r²SCAN run on rock-salt scandium monoselenide finished: phonon-limited resistivity at 300 K along the best direction in r2SCAN, with any correction for spin-orbit coupling = 55.80 μΩ cm